Simulation summary

(010) orthorhombic Nb3F7 surface (Cmce, orthorhombic), slab: large
functional: the study of adsorption in HSE06 (starting from r²SCAN+rVV10's structures)
ΔE_ads(CO) at the HSE06 level: -0.51 eV